First-principles data

Crystal	Space group	System	Method	Remark	Result
RbPSe$_{6}$	Pca2$_{1}$	(110) surface, top layer RbSe, then 2 Se	r2SCAN+rVV10	-	specific surface energy 0.31 J/m²
HfV$_{2}$Mn$_{3}$	P4/mmm	-	PBEsol	-	total magnetic moment per atom 0.08 μB per atom
Pm-3m ZrRu(100) on P21/m TiS3(001)	-	-	r2SCAN+rVV10	this method failed a lab check: work of separation	work of separation 4.77 J/m²
Sr$_{8}$InAl$_{2}$	Immm	-	r2SCAN	-	principal EFG component V$_{zz}$ at the In site -2.14 ×10²¹ V/m²; η of the EFG at In 0.60; absolute value of the nuclear quadrupole coupling constant of indium 39.9 MHz; frequency of the uppermost In NQR line 6.45 MHz; principal EFG component V$_{zz}$ at the Al site 1.10 ×10²¹ V/m²; η of the EFG at Al 0.82